Calculated properties

Formula; Space group; System; Functional; Thermoelectric power from AMSET for 10¹⁹ electrons/cm³ at 600 K [μV/K]; (S²σ)_max (n-type, T = 600 K, AMSET) [μW/(cm K²)]; Maximum n-type power factor along the best axis at 600 K (AMSET) [μW/(cm K²)]; Ratio of the maximum n-type power factor along the best axis to the worst-axis power factor at the same carrier concentration (AMSET, 600 K); Peak dimensionless figure of merit for electron carriers at 600 K with an assumed phonon thermal conductivity κph
ScInSe2; R-3m; temperature: 600, bands: hse06, carriers: electrons, doping: 19; AMSET without the carriers' screening of phonons (r²SCAN's bands fitted to HSE06's, with spin-orbit coupling); -433; 13.7; 19.5; 6.0; 0.52